Computed values

Compound	Space group	Functional	Remark	Magnetic moment [μB per formula unit]
Mg6Mo2O9	P-31m	r²SCAN+U	-	0.00
monoclinic La3AlHf5Se3S10	C2/m	r²SCAN	-	0.00
rhombohedral InFeO3	R-3c	GGA-PBE	another spin order may be lower	2.37
tetragonal TiO2 (titanium(IV) oxide)	I-42d	r²SCAN	-	0.00
ZrTiVSe6	Cm	MS-B86bl	another spin order may be lower	1.27
monoclinic Li2GaMoO4	P2/c	r²SCAN+U	-	0.00
tetragonal Sc4Ru3Fe	I4/mmm	GGA-PBEsol	other calculations of this phase find no net moment	1.50
orthorhombic Nb3Ru4Sn	Pmma	r²SCAN	-	0.76
monoclinic Sr3NiCu2	C2/m	r²SCAN	-	0.00
trigonal ReWS3Se	P3m1	LDA	-	0.42
orthorhombic V5Ni	Cmmm	r²SCAN	-	0.2
orthorhombic MnOF	Pnma	rev-vdW-DF2	other calculations of this phase find no net moment	4.00